Computed values

1. Ca2Ti5O9 (space group P1): r2SCAN+U magnetic moment per formula unit 0.00 μB
2. V3MnNi8 (space group Fmmm): r2SCAN magnetic moment per formula unit 0.00 μB
3. NbOF (space group P-1, #2): HSE06 magnetic moment 0.00 μB/formula unit
4. YMo2Fe10 (space group Immm): PBE magnetic moment 18.19 μB per formula unit
5. Mg2Cu3Zn (space group P63/mmc, #194): r2SCAN total magnetic moment 0.00 μB/formula unit
6. NiCr2S4 (space group C2/m, #12): r2SCAN total spin moment 0.00 μB per formula unit
7. SrZn2Sn2 (space group P21/m, #11): r2SCAN total spin moment 0.00 μB per formula unit
8. Co5Si3 (space group I4/mcm, #140): r2SCAN magnetic moment per formula unit 4.74 μB
9. K2CdUS4 (space group P2/m): r2SCAN+rVV10 net magnetic moment 2.0 μB per formula unit
10. LuMo2FeO8 (space group P1, #1): PBE+U (remark: another spin order may be lower) net moment 5.00 μB/formula unit
11. Y2Cu (space group I4/mmm, #139): r2SCAN magnetic moment 0.00 μB/formula unit
12. Zr3V3Ga8 (space group Immm, #71): r2SCAN (remark: the magnetic order is undecided) magnetic moment 0.00 μB per formula unit
13. V4ZnGe3 (space group I4/mcm, #140): r2SCAN total magnetic moment per formula unit 0.00 μB
14. double perovskite Ba2CoWO6: LDA (remark: other calculations of this phase find no net moment) magnetic moment 3.0 μB per formula unit
15. RbTl2RuF6 (space group Pmmn, #59): r2SCAN net magnetic moment 0.00 μB/formula unit
16. VNiZn (space group I4mm): r2SCAN magnetic moment 0.00 μB per formula unit